Computed values

When Al3Sc(111) on LaOCl(001) (matlockite structure) is calculated with r2SCAN+rVV10, the separation between the metal and substrate slabs is 2.88 Å. We ran r2SCAN+rVV10 shifted to the HSE06 gap on KAgMgCl4 (space group P21/m) and found that its E_onset (direct absorption, α = 1/μm) is 5.38 eV, its computed optical absorption onset relative to E_g is 0.62 eV, its E_onset (direct absorption, α = 10/μm) is 6.55 eV, its direct-transition absorption coefficient α(589 nm) is 0.00 per μm and its photovoltaic efficiency limit of a 0.5 μm film from direct optical transitions is 0.0 %.